With r2SCAN with HSE06 band edges, we obtain for O-site N (NO) in KPO<sub>3</sub> [No. 14] (4e site (0.16, 0.04, 0.14)) a zero-phonon energy for electron capture at a centre of charge 0 of 4.20 eV, a lattice relaxation energy for electron capture by the 0 charge state of 1.32 eV, a mean phonon energy E<sub>ph</sub> for capture of an electron by the 0 charge state of 83 meV, a lower bound to the Huang-Rhys S factor for electron capture at a centre in charge state 0 of 16.0, a classical nonradiative multiphonon (NMP) barrier for electron capture in charge state 0 of 1.57 eV and a PL peak position for radiative electron capture by the 0 charge state of 2.88 eV.
Calculations on Mo<sub>3</sub>Er<sub>2</sub>Si<sub>4</sub> [No. 14] with DFT (r2SCAN) yield a C44 of 105 GPa, a C55 of 103 GPa, a C66 of 127 GPa, a C15 of 0.1 GPa, a C25 of -10.4 GPa and a C35 of 6.9 GPa.
Calculations on C<sub>9</sub>H<sub>14</sub>BrCl<sub>3</sub> [No. 2] with r2SCAN+rVV10 shifted to the HSE06 gap yield a refractive index in the long-wavelength limit of 1.71, an electronic contribution to the dielectric constant of 2.91, a n(589 nm) of 1.73, a Δn(λ → ∞) of 0.099, a Δn at 589 nm of 0.105 and an Abbe coefficient of 52.
Calculations on Ti<sub>2</sub>CrAl<sub>2</sub>CuS<sub>8</sub> [No. 8] (absolute temperature 600 K) with DFT (r2SCAN) yield a κ<sub>L</sub> of 3.8 W/(m·K), a κ<sub>L</sub> (isotopically pure) of 3.9 W/(m·K), a lattice thermal conductivity at a grain size of 100 nm of 2.4 W/(m·K), a lattice thermal diffusivity α<sub>L</sub> of 1.7 mm²/s, a C<sub>V</sub> of 2.23 MJ/(m³ K) and a heat-capacity-weighted anharmonic linewidth (% of frequency) of 2.8.